Simulation summary

r2SCAN+rVV10 predicts that ZrZn15Sn16Sb16P16 (P1) has a compression modulus of 60 GPa.